DFT results

According to PBE, BiSbTe₄ (No. 12) has a unit cell volume (12 atoms) of 411.6 Å³.
At the r²SCANh level, CaSm₂O₄ (No. 55) shows a unit cell volume (Z = 2) of 203.6 Å³ and a volume per atom of 14.54 Å³.
According to r2SCAN, ThMgAl (No. 74) has a unit cell volume of 283.6 Å³, a number of atoms in the cell of 12 and a volume per atom of 23.63 Å³.
At the PBEsol level, In₃GaAl₂As₆ (No. 156) shows a unit cell volume (Z = 1) of 304.8 Å³.
According to HSE06, Ba2MgSeO6 (Fm-3m) has a unit cell volume (Z = 4) of 501.2 Å³.
According to SevenNet-0 (machine-learned potential), Pd2AuSn (Fm-3m) has a unit cell volume of 279.8 Å³ and a number of formula units Z of 4.
According to PBEsol, ZrPd2NiSi4 (Pm) has a unit cell volume (8 atoms) of 115.8 Å³ and a volume per atom of 14.47 Å³.
According to PBEsol, Cs₂PdC₂ (No. 164) has a unit cell volume (Z = 1) of 141.4 Å³.
According to rev-vdW-DF2, ZnPbO₂ (No. 99) has a unit cell volume of 204.6 Å³, a number of atoms in the cell of 12 and a volume per atom of 17.05 Å³.
According to HSE06, Al₅GeV₃SiO₁₆ (No. 1) has a unit cell volume of 235.6 Å³ and a number of atoms in the cell of 26.
At the HSE06 level, RbBeSb (No. 194) shows a unit cell volume (Z = 2) of 178.6 Å³.
At the SOGGA11 level, Y₆CoSb₂ (No. 189) shows a unit cell volume of 253.7 Å³, a number of atoms in the cell of 9 and a volume per atom of 28.19 Å³.
At the PET-MAD-S 1.6 (machine-learned potential) level, LaTiNO₂ (No. 24) shows a unit cell volume of 245.4 Å³ and a number of formula units Z of 4.
According to r2SCAN, Ga₂Al₃Sb₅ (No. 8) has a unit cell volume of 585.7 Å³, a number of formula units Z of 2 and a volume per atom of 29.29 Å³.
At the r²SCAN+U level, lithium iron(III) oxide (No. 60) shows a unit cell volume (16 atoms) of 137.8 Å³.
According to PET-OMat-S (machine-learned potential), TiNi₃ (No. 11) has a unit cell volume (Z = 4) of 187.9 Å³.
At the r2SCAN level, Cs₄RhO₅ (No. 79) shows a unit cell volume (20 atoms) of 459.2 Å³ and a volume per atom of 22.96 Å³.
According to r²SCAN+U, calcium chromite spinel has a unit cell volume of 656.9 Å³ and a number of formula units Z of 8.
At the SCAN level, Sr3LaAlNb4SiO14 (P21) shows a unit cell volume (48 atoms) of 640.3 Å³ and a volume per atom of 13.34 Å³.
At the r²SCAN+rVV10 level, Cs₂TeSe₂ (No. 36) shows a unit cell volume of 769.6 Å³ and a number of atoms in the cell of 20.
According to r2SCAN, InGaAsP (No. 24) has a unit cell volume of 385.6 Å³ and a number of formula units Z of 4.
At the PET-OMat-S (machine-learned potential) level, tribarium tungstate (No. 148) shows a unit cell volume (hexagonal axes) of 1156 Å³, a number of atoms in the cell of 60 and a volume per atom of 19.27 Å³.
At the PBEsol level, Mg₂ZnN₂ (No. 139) shows a unit cell volume of 118.6 Å³ and a number of atoms in the cell of 10.
According to PET-OMAD-S (machine-learned potential), B₄SbP₃ (No. 215) has a unit cell volume of 103.3 Å³ and a number of formula units Z of 1.
According to HSE06, Cs₂Hg₃I₈ (No. 8) (remark: it relaxed far from the starting structure) has a unit cell volume of 1338 Å³, a number of atoms in the cell of 26 and a volume per atom of 51.47 Å³.
According to HSE06, Ba₂Al₃Si (No. 187) has a unit cell volume (Z = 1) of 177.0 Å³.
At the LDA level, potassium sulfide (No. 225) shows a unit cell volume of 373.3 Å³ and a number of formula units Z of 4.
At the r2SCAN level, MgZr₄ (No. 87) shows a unit cell volume of 229.1 Å³, a number of formula units Z of 2 and a volume per atom of 22.91 Å³.
According to r2SCAN, CaFeB₄ (No. 55) has a unit cell volume (Z = 4) of 225.8 Å³ and a volume per atom of 9.410 Å³.
At the r2SCAN level, AlB2-type yttrium disilicide shows a unit cell volume of 57.27 Å³, a number of atoms in the cell of 3 and a volume per atom of 19.09 Å³.
At the SevenNet-0 (machine-learned potential) level, BaCdSi2 (Amm2) (remark: doubtful: it relaxed to a cell whose proportions differ from the given one's by over 8%) shows a unit cell volume of 209.7 Å³ and a number of formula units Z of 2.
At the PET-OMat-S (machine-learned potential) level, ScHf₂B₆ (No. 191) shows a unit cell volume of 89.67 Å³, a number of atoms in the cell of 9 and a volume per atom of 9.963 Å³.